First-principles data

With HSE06 + spin-orbit coupling, we obtain for electrons in the conduction band of NZP-type BaZr$_4$(PO$_4$)$_6$ (remark: The electrons are so heavy that they may hop rather than move in bands, which the calculation assumes) a Seebeck coefficient at 300 K and a carrier concentration of 1e+18 cm⁻³ of -693 μV K⁻¹, a Seebeck coefficient at 300 K and a carrier concentration of 1e+19 cm⁻³ of -494 μV K⁻¹, a Seebeck coefficient at 300 K and a carrier concentration of 1e+20 cm⁻³ of -297 μV K⁻¹ and a Seebeck coefficient at 300 K and a carrier concentration of 1e+21 cm⁻³ of -104 μV K⁻¹.
Calculations on gamma-BaP$_2$O$_6$ (at T = 600 K) with r²SCAN yield a wavenumber below which modes carry 50% of the heat in a polycrystal with 100 nm grains of 79 cm-1.
With r2SCAN with HSE06 band edges, we obtain for antimony replacing selenium in pyrite-type RuSe$_2$ a transition level ε(0/-) measured from the VBM of 0.04 eV and a transition level ε(0/-) measured down from the CBM of 1.22 eV.
With r²SCAN, we obtain for LaAlSe2 in Pm an elastic stiffness constant C$_{44}$ of 45.9 GPa, an elastic stiffness constant C$_{55}$ of 37.3 GPa, an elastic stiffness constant C$_{66}$ of 49.9 GPa, an elastic stiffness constant C$_{15}$ of -5.9 GPa, an elastic stiffness constant C$_{25}$ of -2.6 GPa and an elastic stiffness constant C$_{35}$ of -4.6 GPa.